DFT results

We ran HSE06 on trigonal Al₃GaN₂P₂ in P3m1 ((0001) plane strained biaxially by +1.5%) and found that its calculated direct band gap is 0.268 eV, its energy relative to the unstrained structure is 4.612 meV/atom and its average in-plane stress (σ_xx + σ_yy)/2 (tensile > 0) is 3.173 GPa. We ran r²SCAN+SOC on electrons in cubic GaNbPt in F4̄3m (remark: The undoped crystal's own electrons and holes change the coefficient by 10 μV/K or more up to 10¹⁸ per cm³ at 600 K and up to 10¹⁹ at 900 K, and the second set's often at heavier doping and lower temperature too. Those values hang on the gap, and on giving electrons and holes the same relaxation time. HSE06 gives these bands a gap of 0.92 eV) and found that its Seebeck coefficient at 600 K and a carrier concentration of 1e+18 cm⁻³ is -486 μV/K, its Seebeck coefficient at 600 K and a carrier concentration of 1e+19 cm⁻³ is -312 μV/K, its Seebeck coefficient at 600 K and a carrier concentration of 1e+20 cm⁻³ is -143 μV/K and its Seebeck coefficient at 600 K and a carrier concentration of 1e+21 cm⁻³ is -51 μV/K.